DFT results

With PET-OMAD-S (machine-learned potential), we obtain for SrCaBiI (space group R3m) a unit cell volume (hexagonal axes, Z = 3) of 440.8 Å³.
With PBE, we obtain for V3HO3 (space group Pm-3m) a volume of the unit cell (7 atoms) of 61.18 Å³ and a volume per atom of 8.740 Å³.
Calculations on potassium pentavanadate (space group P31m) with r²SCAN+U yield a unit cell volume (Z = 1) of 327.8 Å³ and a volume per atom of 14.90 Å³.
With LDA, we obtain for AuPdCs2F6 (space group Fm-3m) a unit cell volume of 646.5 Å³, a number of atoms in the cell of 40 and a volume per atom of 16.16 Å³.